DFT results

| Compound | Symmetry | Case | Functional | Remark | Surface energy γ [J m-2] | experimental value |
|---|---|---|---|---|---|---|
| (11-20) LuO3Y surface | P3m1 | slab thickness = 7.2 Å | SevenNet-0 (machine-learned potential) | - | 1.37 | - |
| (100) O4SiTi surface | Cmmm | slab thickness = 9.4 Å | rigid-ion Morse (force field) | - | 2.02 | - |
| (110) fluorite-type AuGa2 surface | - | slab thickness = 6.6 Å | PBE | - | 0.65 | - |
| Ni2MnGa | I4/mmm | (100) surface, 7.5 Å film | r²SCAN | doubtful: it includes the strain energy of another functional's geometry | 1.96 | - |
| (100) Au surface | Fm-3m | - | PBE | - | 0.88 | Au (Fm-3m): mean surface energy = 1.35 J/m² |
| (111) WZr surface | Pm-3m | - | PBE | - | 2.04 | - |
| (001) monoclinic HfO2 surface | - | slab thickness = 10.3 Å | PBEsol | - | 1.70 | - |
| (11-20) Ag2F surface | P-3m1 | slab thickness = 7.2 Å | r²SCAN | doubtful: it includes the strain energy of another functional's geometry | 0.77 | - |